Crystal  Symmetry  Case  Method  Remark  Result
antiperovskite Sc<sub>3</sub>AlC  Pm-3m, No. 221  -  r²SCAN, at 300 K with vibrations  -  volume at 300 K with vibrations by r2SCAN 18.43 Å³ per atom
C2 Ge3 Si3  Pmm2, No. 25  P = 3 GPa  PBEsol  -  volume 15.4 Å³ per atom
Fe1 Ge3 Ir4 La2  P-4m2, No. 115  -  r2SCAN  -  plasma frequency 2.07 eV; rms Fermi velocity 2.45 ×10⁵ m/s; resistivity times mean free path 30.7 ×10⁻¹⁶ Ω m²; lowest plasma frequency 1.37 eV; highest plasma frequency 2.34 eV; resistivity times mean free path along best axis 25.1 ×10⁻¹⁶ Ω m²
monoclinic SiAs  C2/m  As vacancy, site 4i at 0.35 0 0.95  r²SCAN+rVV10 with HSE06 band edges  further charges may be stable  unpaired electrons (charge +1) 0.00; unpaired electrons (charge 0) 1; unpaired electrons (charge -1) 0.00; unpaired electrons (charge -2) 1
Ca2PI  R-3m  -  r²SCAN and r²SCAN+rVV10  -  highest polar longitudinal frequency 339 cm-1
Ba2 Mn2 O13 P1 Si2 Ti1  P-1, No. 2  -  HSE06  -  calculated band gap 1.60 eV
Ag1 Ca2 La1  P4mm, No. 99  -  r2SCAN  metallic, and in good metals electrons carry most of the heat  bulk over shear modulus 1.77; longitudinal sound speed 3.39 km/s; transverse sound speed 1.92 km/s; mean sound speed 2.14 km/s; Debye temperature 196 K; minimum lattice thermal conductivity 0.38 W/(m K)
β-Ga<sub>2</sub>O<sub>3</sub>  -  Ti substituting for Ga adjacent to In substituting for Ga  r2SCAN  -  transition level above valence band (+1/0) 3.01 eV
Ag4SnSe4  Cmcm  -  HSE06  -  calculated band gap 0.10 eV
Cu2 S4 Ti1 Zn1  I-42m, No. 121  -  r2SCAN  -  energy of formation -0.92 eV per atom
Cd1 F6 Ga1  R-3, No. 148  -  LDA  -  calculated band gap 0.00 eV
Mo2 O9 Sr3 Ti1  C2, No. 5  -  r²SCAN+U shifted to the HSE06 gap  -  calculated onset above band gap 0.39 eV; onset of direct absorption at 10 per μm 1.66 eV; efficiency of an ideal solar cell 0.5 μm thick by direct absorption 22.1 %
S1 Sn2 Ti6  P-62m, No. 189  -  r2SCAN  -  width of hyperbolic range 0.00 eV; mean interband ε2 from 800 to 2500 nm 40
Al3 Mn2  I4/mmm, No. 139  -  r2SCAN  -  elastic constant (C11) 243 GPa; elastic constant (C12) 27.9 GPa; elastic constant (C13) 68.2 GPa; elastic constant (C33) 166 GPa; elastic constant (C44) 65.9 GPa; elastic constant (C66) 67.3 GPa
Ir3 Ni4 Se1 Ta2  Immm, No. 71  -  r²SCAN+rVV10  -  exfoliation energy 31.9 meV/Å²
F7 In2 Na1  Cmmm, No. 65  -  HSE06  -  calculated band gap 6.04 eV